First-principles data

| compound | symmetry | case | functional | remark | result |
|---|---|---|---|---|---|
| YAlO3 | Pnma | +3% biaxial strain in the (100) plane, other dimensions held | LMBJ | doubtful | harmonic average of the effective mass of holes over crystal directions 1.264 m0 |
| Sc4LaBi3O12 | P1, #1 | - | GGA-PBEsol | doubtful | harmonic average of the effective mass of holes over crystal directions 1.850 m0 |
| Rb2PdF3Cl | Amm2, #38 | - | r2SCAN+SOC | doubtful | harmonic average of the effective mass of holes over crystal directions 2.594 m0 |
| PdGa2F6 | Fm-3m, #225 | - | GGA-PBEsol | - | harmonic average of the effective mass of holes over crystal directions 1.862 m0; shear modulus (VRH average) 6.97 GPa; E_VRH 19.13 GPa; single-crystal elastic constant C11 36.59 GPa; single-crystal elastic constant C12 19.42 GPa; single-crystal elastic constant C44 6.06 GPa |
| TiGeSi2O8 | Pm | - | GGA-PBEsol | - | harmonic average of the effective mass of holes over crystal directions 1.510 m0 |
| C2N2Te3 | Pnma | +3.6% biaxial strain in the (100) plane | mTASK | doubtful | harmonic average of the effective mass of holes over crystal directions 1.338 m0 |
| Cs3NaW2O8 | P-3m1, #164 | - | r²SCAN | doubtful | harmonic average of the effective mass of holes over crystal directions 4.168 m0 |
| SiGeS4 | P21, #4 | - | r2SCAN+D3(BJ) | - | harmonic average of the effective mass of holes over crystal directions 1.559 m0 |
| C3H12AlN | R3m, #160 | - | rVV10 | doubtful | harmonic average of the effective mass of holes over crystal directions 3.190 m0 |
| BaAgAlF6 | P312 | - | DFT-LDA | doubtful | harmonic average of the effective mass of holes over crystal directions 7.913 m0 |
| GaAl7P2As6 | Pm, #6 | ε_biax = +2% in the (100) plane, all other strains zero | GLLB-SC | - | harmonic average of the effective mass of holes over crystal directions 0.313 m0 |
| Cu2AlGaSTe3 | P1, #1 | - | r²SCAN | - | harmonic average of the effective mass of holes over crystal directions 0.300 m0; largest normal-mode wavenumber at the simulation cell's Brillouin-zone center 389.6 cm^-1; energy relative to the composition-weighted average of Cu2Al2STe3 and Cu2Ga2STe3 in their C2 forms 0.420 meV/atom |
| K2TaBiO6 | Fm-3m, #225 | - | r2SCAN+rVV10 | doubtful | harmonic average of the effective mass of holes over crystal directions 1.404 m0 |
| SnGe2SiO8 | Cmmm, #65 | uniaxial strain ε = -1.6% along [010] | r²SCAN | - | harmonic average of the effective mass of holes over crystal directions 1.380 m0; energy relative to the unstrained structure 3.891 meV/atom; σ (uniaxial, tension positive) -7.888 GPa |
| Mg2Hg2ZnTe5 | I-4m2, #119 | - | GGA-PBEsol | - | harmonic average of the effective mass of holes over crystal directions 0.164 m0; shear modulus (VRH average) 14.07 GPa; E_VRH 37.86 GPa; single-crystal elastic constant C11 64.80 GPa; single-crystal elastic constant C12 23.22 GPa |
| PbSrTi2O6 | P4/mmm, #123 | at a pressure of 2 GPa | GGA-PBEsol | doubtful | harmonic average of the effective mass of holes over crystal directions 1.375 m0 |